Computed values

Task: estimate the r²SCAN+rVV10 result for CdSnSeBr2 in Pnma.
Answer: cell volume 582.4 Å³ and number of atoms in the cell 20

Task: estimate the PET-OMat-S (machine-learned potential) result for NaMgSb in P4/nmm.
Answer: cell volume 167.7 Å³ and number of formula units Z 2